Computed values

- YZn10Al2 (Fmmm): r²SCAN C11 139 GPa, C12 60.2 GPa, C13 54.4 GPa, C22 164 GPa, C23 67.1 GPa, C33 163 GPa
- orthorhombic Rb4Ag2SbP (Amm2): r²SCAN+rVV10 C44 3.5 GPa, C55 18.3 GPa, C66 5.8 GPa
- triclinic Fe7Co4Ga intermetallic (P-1): r²SCAN C45 31.3 GPa, C46 -1.7 GPa, C56 0.9 GPa
- LaAg2Al5 (Immm): r²SCAN C11 142 GPa, C12 59.5 GPa, C13 53.0 GPa, C22 156 GPa, C23 57.1 GPa, C33 145 GPa
- tetragonal Co9Si4B2 (I-42m): r²SCAN C11 412 GPa, C12 153 GPa, C13 159 GPa, C33 383 GPa, C44 118 GPa, C66 123 GPa
- Ti2CrRh9 (P4/mmm): r²SCAN C11 374 GPa, C12 182 GPa, C13 181 GPa, C33 375 GPa, C44 182 GPa, C66 180 GPa
- gibbsite Al(OH)3 (P21/c): r²SCAN+rVV10 C44 9.7 GPa, C55 10.4 GPa, C66 60.2 GPa, C15 -5.1 GPa, C25 -2.6 GPa, C35 15.0 GPa
- Na3B7O12 (P-1): r²SCAN C24 -16.3 GPa, C25 2.4 GPa, C26 -4.2 GPa, C34 -14.5 GPa, C35 7.3 GPa, C36 2.2 GPa
- monoclinic Ni2P5O16 (P2/c): r²SCAN+U C11 95.6 GPa, C22 92.9 GPa, C23 40.4 GPa, C33 80.5 GPa
- rhombohedral MgAs2Se4 (R-3m): r²SCAN+rVV10 C11 110 GPa, C12 37.5 GPa, C13 20.5 GPa, C33 45.2 GPa, C44 17.8 GPa, C14 3.8 GPa
- rhombohedral yttrium uranium oxide Y6UO12 (R-3): r²SCAN C15 5.3 GPa
- triclinic YbMoO4Cl (P-1): r²SCAN C11 99.2 GPa, C12 68.9 GPa, C13 36.6 GPa, C22 133 GPa, C23 42.7 GPa, C33 98.2 GPa
- In2Te3 (Cm): r²SCAN+rVV10 (remark: elastically unstable) C11 66.0 GPa, C12 15.2 GPa, C13 12.3 GPa, C22 63.6 GPa, C23 5.7 GPa, C33 28.8 GPa
- In2AlF6 (C2/m): r²SCAN C46 3.6 GPa
- trigonal strontium tin vanadium fluoride SrSnVF6 (P-31c): r²SCAN+U C11 114 GPa, C12 69.3 GPa, C13 50.4 GPa, C33 37.0 GPa, C44 27.2 GPa, C15 0.9 GPa
- tetragonal Ca3BN3 (P4/mmm): r²SCAN C11 178 GPa, C12 37.3 GPa, C13 49.6 GPa, C33 160 GPa, C44 9.7 GPa, C66 61.2 GPa
- Mn5Ir (C2/m): r²SCAN C11 183 GPa, C12 92.0 GPa, C13 24.1 GPa, C22 152 GPa, C23 89.8 GPa, C33 203 GPa
- monoclinic vanadium oxide V2O5 (Cc): r²SCAN C46 -6.5 GPa
- trigonal SrCuTeO6 (P312): r²SCAN C11 204 GPa, C12 90.1 GPa, C13 57.9 GPa, C33 120 GPa, C44 41.8 GPa, C15 -17.5 GPa
- BiFeCr2O8 (C2/m): r²SCAN+U C46 3.5 GPa
- CdZnS2 (P-4m2): r²SCAN C11 108 GPa, C12 36.1 GPa, C13 59.5 GPa, C33 92.1 GPa, C44 33.5 GPa, C66 13.9 GPa
- triclinic C3H4KN3OS3 (P-1): r²SCAN+rVV10 C44 9.6 GPa, C55 12.6 GPa, C66 5.9 GPa, C14 0.5 GPa, C15 2.7 GPa, C16 -1.8 GPa
- trigonal BaMgAu2Zn2 intermetallic (P-3m1): r²SCAN C11 115 GPa, C12 56.4 GPa, C13 34.7 GPa, C33 85.9 GPa, C44 15.2 GPa, C14 0.9 GPa
- orthorhombic CaMg5Zn2 intermetallic (Immm): r²SCAN C11 40.2 GPa, C12 34.8 GPa, C13 32.2 GPa, C22 79.5 GPa, C23 22.8 GPa, C33 76.8 GPa
- YHfAg6 (Pmm2): r²SCAN C11 181 GPa, C12 71.2 GPa, C13 67.7 GPa, C22 137 GPa, C23 84.2 GPa, C33 165 GPa
- orthorhombic strontium zinc oxide SrZn2O3 (Immm): r²SCAN C11 193 GPa, C12 85.4 GPa, C13 75.1 GPa, C22 200 GPa, C23 126 GPa, C33 259 GPa
- orthorhombic MnCu5Al6 intermetallic (Immm): r²SCAN C11 260 GPa, C12 112 GPa, C13 31.5 GPa, C22 152 GPa, C23 114 GPa, C33 244 GPa
- C13H23BN2 (P21): r²SCAN+rVV10 C46 -0.7 GPa
- CaGeO3 (P-1): r²SCAN C11 134 GPa, C12 41.7 GPa, C13 49.2 GPa, C22 115 GPa, C23 43.2 GPa, C33 175 GPa
- monoclinic Mg2ZnIn3 intermetallic (Cm): r²SCAN C44 9.3 GPa, C55 9.7 GPa, C66 10.7 GPa, C15 0.6 GPa, C25 8.6 GPa, C35 0.7 GPa
- monoclinic magnesium manganese chromium oxide MgMn3CrO8 (Cm): r²SCAN+U C46 15.7 GPa
- triclinic Ge7Si9 (P1): r²SCAN C24 0.0 GPa, C25 0.1 GPa, C26 0.0 GPa, C34 0.1 GPa, C35 0.1 GPa, C36 0.0 GPa